Computed values

cubic NiRhPdAl [F-43m, cubic] by DFT (r2SCAN) → log moment slope with log volume 1.09, hydrostatic bulk modulus 200 GPa